{"formula": "ZnBeTe2", "sg": "P-4m2, No. 115", "xc": "a thermal average over PBEsol's bands (fitted to HSE06's, with spin-orbit coupling)", "m*_cond (electrons, HSE06 bands) [m₀]": 0.346}